r²SCAN+rVV10 run on C13H15N3O2S (P-1) finished: density of states effective mass for electrons = 12 m_e, conduction band effective density of states N_c at 300 K = 1.1e+21 cm^-3, gap to the next-higher conduction band = 0.00 eV, m_h = 11 m_e, DOS effective mass m*_DOS (holes) = 8.4 m_e, N_V (300 K) = 6.1e+20 cm^-3
r2SCAN run on hexagonal YZn₃As₃ (P6₃/mmc) finished: density of states effective mass for electrons = 1.8 m_e, conduction band effective density of states N_c at 300 K = 6.3e+19 cm^-3, gap to the next-higher conduction band = 0.00 eV, m_h = 0.39 m_e, DOS effective mass m*_DOS (holes) = 0.65 m_e, N_V (300 K) = 1.3e+19 cm^-3
r²SCAN+rVV10 run on triclinic BaCu₂P₂Se₆ (P1̄) finished: density of states effective mass for electrons = 1.1 m_e, conduction band effective density of states N_c at 300 K = 2.8e+19 cm^-3, gap to the next-higher conduction band = 0.61 eV, m_h = 2.0 m_e, DOS effective mass m*_DOS (holes) = 3.9 m_e, N_V (300 K) = 1.9e+20 cm^-3
r²SCAN+U run on triclinic BaCaCo₂Fe₂O₇ (P1) finished: density of states effective mass for electrons = 18 m_e, conduction band effective density of states N_c at 300 K = 2e+21 cm^-3, energy separation to the next conduction band of the same spin = 0.11 eV, m_h = 15 m_e, DOS effective mass m*_DOS (holes) = 10 m_e, N_V (300 K) = 7.9e+20 cm^-3
r²SCAN+rVV10 run on monoclinic (NH₄)₂SO₃·H₂O (P2₁/c) finished: density of states effective mass for electrons = 1.3 m_e, conduction band effective density of states N_c at 300 K = 3.6e+19 cm^-3, gap to the next-higher conduction band = 0.28 eV, m_h = 18 m_e, DOS effective mass m*_DOS (holes) = 14 m_e, N_V (300 K) = 1.3e+21 cm^-3
r²SCAN+rVV10 run on trigonal CsRbPb₂Sb₂ (P3m1) finished: density of states effective mass for electrons = 0.61 m_e, conduction band effective density of states N_c at 300 K = 1.2e+19 cm^-3, gap to the next-higher conduction band = 0.06 eV, m_h = 0.37 m_e, DOS effective mass m*_DOS (holes) = 1.2 m_e, N_V (300 K) = 3.2e+19 cm^-3
r²SCAN+rVV10 run on monoclinic Sr₂SnSe₂S₂ (P2₁/m) finished: density of states effective mass for electrons = 0.62 m_e, conduction band effective density of states N_c at 300 K = 1.2e+19 cm^-3, gap to the next-higher conduction band = 0.10 eV, m_h = 0.65 m_e, DOS effective mass m*_DOS (holes) = 0.87 m_e, N_V (300 K) = 2e+19 cm^-3
r2SCAN run on Si(CN2)2 (Pn-3m) finished: density of states effective mass for electrons = 6.2 m_e, conduction band effective density of states N_c at 300 K = 3.9e+20 cm^-3, gap to the next-higher conduction band = 0.00 eV, m_h = 1.1 m_e, DOS effective mass m*_DOS (holes) = 7.0 m_e, N_V (300 K) = 4.7e+20 cm^-3
r2SCAN run on tetragonal SrHg₂CdF₈ (I4̄m2) finished: density of states effective mass for electrons = 0.45 m_e, conduction band effective density of states N_c at 300 K = 7.6e+18 cm^-3, gap to the next-higher conduction band = 2.99 eV, m_h = 5.4 m_e, DOS effective mass m*_DOS (holes) = 5.4 m_e, N_V (300 K) = 3.2e+20 cm^-3
r²SCAN+rVV10 run on trigonal InGaGeF₆ (P3m1) finished: density of states effective mass for electrons = 1.7 m_e, conduction band effective density of states N_c at 300 K = 5.4e+19 cm^-3, gap to the next-higher conduction band = 1.21 eV, m_h = 6.2 m_e, DOS effective mass m*_DOS (holes) = 11 m_e, N_V (300 K) = 8.7e+20 cm^-3
r²SCAN+rVV10 run on cubic Fr₂NaLuCl₆ (Fm3̄m) finished: density of states effective mass for electrons = 3.7 m_e, conduction band effective density of states N_c at 300 K = 1.8e+20 cm^-3, gap to the next-higher conduction band = 0.00 eV, m_h = 2.6 m_e, DOS effective mass m*_DOS (holes) = 9.7 m_e, N_V (300 K) = 7.6e+20 cm^-3
r2SCAN run on monoclinic Tl₂Cu₂HfS₄ (C2/m) finished: density of states effective mass for electrons = 0.80 m_e, conduction band effective density of states N_c at 300 K = 1.8e+19 cm^-3, gap to the next-higher conduction band = 0.75 eV, m_h = 1.1 m_e, DOS effective mass m*_DOS (holes) = 2.3 m_e, N_V (300 K) = 8.9e+19 cm^-3